Simulation summary

Task: estimate the r²SCAN result for Nb₈Cu₂O₂₁(110) (space group C2/m) (top layer O, then O and CuNb, from the bulk band edges).
Answer: surface ionization potential (IP) 5.59 eV

Task: estimate the r2SCAN+rVV10, for the best-conducting or the mean polarisation result for Sc₄SiTe₃ (space group P2/c) (remark: above a zero of ε1 at 1.15 eV that is too damped to count).
Answer: lowest plasmon energy ħω_p (highest-conductivity or averaged polarization) 16.83 eV